First-principles data

We ran HSEsol on BaCu2GeSe4 (space group P3221, no. 154) and found that its cell volume V is 583.7 Å³, its number of atoms in the cell is 24 and its volume per atom is 24.32 Å³. We ran HSE06 on EuMn2Sb2 (space group P3m1) and found that its unit-cell volume (Z = 1) is 142.3 Å³. When Zr4NiPtGe2Si2 (space group Cm, no. 8) is calculated with PET-OMat-S (machine-learned potential), the volume of the conventional unit cell is 342.7 Å³ and the number of atoms in the cell is 20. When RbYSSe (space group R3m, no. 160) is calculated with PBEsol, the volume of the conventional unit cell (hexagonal axes, Z = 3) is 335.2 Å³. We ran r2SCAN on NbVS5 (space group P4/nmm) and found that its unit-cell volume is 351.1 Å³, its number of formula units Z is 2 and its volume per atom is 25.08 Å³. When Sc8Co7Rh (space group Pm-3m) is calculated with r2SCAN, the conventional cell volume (16 atoms) is 250.2 Å³. We ran PBE on TiNb intermetallic (space group Cmmm, no. 65) and found that its cell volume V is 70.36 Å³ and its number of formula units Z is 2. We ran r2SCAN on Sr2Pb intermetallic (space group P-62m, no. 189) and found that its conventional cell volume is 355.9 Å³ and its number of formula units Z is 3. We ran r2SCAN+rVV10 on TaSe2 (tantalum selenide) (space group Ama2, no. 40) and found that its unit-cell volume is 1946 Å³ and its number of formula units Z is 28. We ran r2SCAN on Zn3(BO3)2 (space group P-1, no. 2) and found that its volume of the conventional unit cell (Z = 4) is 496.8 Å³. We ran EAM (force field) on Ta2Mo8AlNi intermetallic (space group P-1, no. 2) and found that its unit-cell volume is 189.6 Å³ and its number of formula units Z is 1. When Sr3PuN4 (strontium plutonium nitride) (space group Fmm2, no. 42) is calculated with r2SCAN, the cell volume V is 560.0 Å³ and the number of formula units Z is 4. When Sn2PbGeSe2Te2 (space group Pm, no. 6) is calculated with r2SCAN+rVV10, the cell volume V (8 atoms) is 234.0 Å³ and the volume per atom is 29.25 Å³. We ran LDA on LiPd2Sn (space group Fm-3m) and found that its volume of the conventional unit cell is 238.3 Å³ and its number of atoms in the cell is 16. We ran r2SCAN on Na3SrYSe4 (sodium strontium yttrium selenide) (space group P-43m, no. 215) and found that its unit cell volume is 290.5 Å³, its number of formula units Z is 1 and its volume per atom is 32.28 Å³. We ran PET-OMAD-S (machine-learned potential) on marcasite FeS2 and found that its unit cell volume (Z = 2) is 77.98 Å³. We ran PBEsol on 8H-ZnS and found that its unit cell volume is 307.8 Å³ and its number of atoms in the cell is 16. We ran vdW-DF3-opt1 on La2Rh3Zn intermetallic (space group R-3m, no. 166) and found that its volume of the conventional unit cell (hexagonal axes, Z = 3) is 334.4 Å³ and its volume per atom is 18.58 Å³. We ran SG4 on HfTaIr2 intermetallic (space group Pm, no. 6) and found that its volume of the conventional unit cell (4 atoms) is 67.00 Å³ and its volume per atom is 16.75 Å³. When TaVWCrAgAl (space group P4mm, no. 99) is calculated with r2SCAN, the volume of the conventional unit cell (Z = 12) is 1131 Å³. We ran rVV10 on 2H-VTe2 (space group P63/mmc, no. 194) and found that its conventional cell volume is 159.8 Å³, its number of atoms in the cell is 6 and its volume per atom is 26.63 Å³. When Ta3Ru5B2 (tantalum ruthenium boride) (space group P4/mbm, no. 127) is calculated with r2SCAN, the unit cell volume (20 atoms) is 264.2 Å³. We ran PET-OMAD-S (machine-learned potential) on CoPdSe3 (space group R3c) and found that its volume of the unit cell (hexagonal axes) is 532.8 Å³ and its number of formula units Z is 6. When CrAl intermetallic (space group Pm-3m, no. 221) is calculated with MACE-MPA-0 (machine-learned potential) (remark: not the ground state), the volume of the conventional unit cell (Z = 1) is 28.24 Å³.